DFT (PBEsol) run on orthorhombic VRe (space group Imma) finished: speed of sound (shear waves, polycrystal) = 3.224 km/s, Debye temperature derived from elastic moduli = 448.3 K
DFT (PBEsol) run on Al7As6Sb (space group R3m) finished: speed of sound (shear waves, polycrystal) = 3.139 km/s, Debye temperature derived from elastic moduli = 362.1 K
DFT (PBEsol) run on tetragonal Ag₂CoAl₃ (space group P4/mmm) finished: speed of sound (shear waves, polycrystal) = 2.755 km/s, Debye temperature derived from elastic moduli = 378.1 K
HSE06 hybrid DFT run on orthorhombic MoRhCu (space group Imm2) finished: speed of sound (shear waves, polycrystal) = 3.159 km/s, Debye temperature derived from elastic moduli = 442.3 K
DFT (PBEsol) run on PbCd3Se2S2 (space group Cm) finished: speed of sound (shear waves, polycrystal) = 1.434 km/s, Debye temperature derived from elastic moduli = 160.1 K, hole effective mass (harmonic mean over directions) = 0.740 m_0
r2SCAN meta-GGA run on monoclinic YCuSnS₃ (space group P2₁/m) finished: speed of sound (shear waves, polycrystal) = 2.220 km/s, Debye temperature derived from elastic moduli = 262.5 K
r2SCAN meta-GGA run on Li2CdSiS2Se2 (space group C2) finished: speed of sound (shear waves, polycrystal) = 2.313 km/s, Debye temperature derived from elastic moduli = 274.3 K
DFT (PBEsol) run on Ta8SiC3 (space group P-3m1) finished: speed of sound (shear waves, polycrystal) = 2.690 km/s, Debye temperature derived from elastic moduli = 366.6 K
DFT (PBEsol) run on monoclinic Rh₄As₄SO₃ (space group Cm) finished: speed of sound (shear waves, polycrystal) = 2.911 km/s, Debye temperature derived from elastic moduli = 399.8 K
DFT-LDA run on monoclinic PbGe₃ (space group C2/m) finished: speed of sound (shear waves, polycrystal) = 2.234 km/s, Debye temperature derived from elastic moduli = 251.0 K
DFT (PBEsol) run on AuAlS2 (space group P2/c) finished: speed of sound (shear waves, polycrystal) = 2.367 km/s, Debye temperature derived from elastic moduli = 298.6 K
DFT (PBEsol) run on tetragonal Ti₂Fe₂Rh₂SiAl (space group P4̄m2) finished: speed of sound (shear waves, polycrystal) = 3.108 km/s, Debye temperature derived from elastic moduli = 446.9 K
SevenNet-0 (machine-learned potential) run on triclinic Nb₁₀PtAu (space group P1̄) finished: speed of sound (shear waves, polycrystal) = 1.157 km/s, Debye temperature derived from elastic moduli = 149.8 K
PET-OMat-S (machine-learned potential) run on monoclinic Hg₃S₂Te (space group Cc), ordered, space group P1 finished: speed of sound (shear waves, polycrystal) = 1.391 km/s, Debye temperature derived from elastic moduli = 149.8 K